First-principles data

Compound & Symmetry & Functional & E above hull [meV/atom] & Cohesive energy (E$_{coh}$) [eV per atom] & D(E$_{F}$) [per eV per atom] & γ$_{bare}$ [mJ/(mol K²)] & ρ [g/cm^3] \\
\hline
Ca$_{4}$Pd$_{3}$Zn & Pmm2, orthorhombic & DFT (r2SCAN) & 42 & 3.36 & 0.48 & 8.96 & 4.70 \\